First-principles data

When electrons in Bi3SbTe6 in R-3m is calculated with HSE06 + spin-orbit coupling, the maximum S²σ/τ at room temperature is 6.3 ×10¹⁰ W/(m K² s), the maximum S²σ/τ at 600 K is 12 ×10¹⁰ W/(m K² s) and the maximum S²σ/τ at 900 K is 26 ×10¹⁰ W/(m K² s).

When n-type carriers in SmAgPb in P63mc, #186 is calculated with r2SCAN + spin-orbit coupling (remark: The undoped crystal's own electrons and holes change the coefficient by 10 μV/K or more up to 10²¹ per cm³ at 300 K, up to 10²¹ at 600 K and up to 10²¹ at 900 K, and the second set's often at heavier doping and lower temperature too. Those values hang on the overlap, and on giving electrons and holes the same relaxation time. r2SCAN can close a real gap. In the DFT code and without spin-orbit coupling, HSE06 gives these bands no gap), the maximum S²σ/τ at room temperature is 3.0 ×10¹⁰ W/(m K² s), the maximum S²σ/τ at 600 K is 10 ×10¹⁰ W/(m K² s) and the maximum S²σ/τ at 900 K is 16 ×10¹⁰ W/(m K² s).

We ran r2SCAN + spin-orbit coupling on n-type carriers in BaV2O6 (barium metavanadate) in P-31m, #162 and found that its maximum S²σ/τ at room temperature is 20 ×10¹⁰ W/(m K² s), its maximum S²σ/τ at 600 K is 37 ×10¹⁰ W/(m K² s) and its maximum S²σ/τ at 900 K is 46 ×10¹⁰ W/(m K² s).

When holes in Sr6GaN5 in P63/mcm, #193 is calculated with r2SCAN + spin-orbit coupling (remark: The undoped crystal's own electrons and holes change the coefficient by 10 μV/K or more up to 10¹⁹ per cm³ at 600 K and up to 10²⁰ at 900 K, and the second set's often at heavier doping and lower temperature too. Those values, of which some even have their sign reversed, hang on the gap, and on giving electrons and holes the same relaxation time. r2SCAN usually makes a gap too narrow. HSE06 gives these bands a gap of 1.17 eV), the maximum S²σ/τ at room temperature is 4.8 ×10¹⁰ W/(m K² s), the maximum S²σ/τ at 600 K is 8.5 ×10¹⁰ W/(m K² s) and the maximum S²σ/τ at 900 K is 10 ×10¹⁰ W/(m K² s).